Compound	Symmetry	Method	Result
ZrGeTe4	Cmc21	DFT (PBE)	unit cell volume (Z = 4) 770.0 Å³; volume per atom 32.08 Å³
Ag$_3$Au$_3$Ge$_{10}$P$_{12}$	R3m	r2SCAN+rVV10	unit cell volume (hexagonal axes, 84 atoms) 1633 Å³; volume per atom 19.44 Å³
CaAl2O(BO3)2	R-3c	DFT (r2SCAN)	cell volume (hexagonal axes) 939.6 Å³; number of atoms in the cell 72
Mg2CdZn2Se5	I-4m2	r2SCAN+rVV10	unit cell volume 500.0 Å³; number of formula units Z 2; volume per atom 25.00 Å³
YBiO$_3$	R-3	MS0	conventional cell volume (hexagonal axes) 467.0 Å³; number of atoms in the cell 30; volume per atom 15.57 Å³
triclinic IrGd6Cl10	P-1	r2SCAN+rVV10	conventional cell volume 477.7 Å³; number of formula units Z 1
ScAgInSn	Pmmm	DFT (r2SCAN)	unit cell volume (4 atoms) 84.72 Å³
Fe2YSi2	I4/mmm	DFT (PBEsol)	cell volume 144.9 Å³; number of atoms in the cell 10
ScRhGeAl$_4$	P4/mmm	DFT (PBEsol)	volume of the conventional unit cell 116.4 Å³; number of formula units Z 1
HfRhP	P-62m	DFT (PBEsol)	unit cell volume (9 atoms) 132.9 Å³
HfV$_6$Al$_6$	P6/mmm	DFT (PBE)	unit cell volume (Z = 1) 205.3 Å³
In$_6$CrO$_{12}$	R-3	PET-OMAD-S (machine-learned potential)	cell volume V (hexagonal axes, Z = 3) 682.9 Å³; volume per atom 11.98 Å³